PuKFr2Br6 [Fm-3m] by r2SCAN+rVV10 → nearest neighbours (Pu–Br) 2.84 Å, nearest neighbours (K–Br) 3.06 Å, nearest neighbours (Fr–Br) 4.18 Å
cubic Ag(110) on top of tetragonal MgGeAs2(110) by r2SCAN+rVV10 with HSE06 band edges (remark: this method failed a lab check: a barrier's change between two metals on one substrate) → electron barrier 0.943 eV, hole barrier 0.570 eV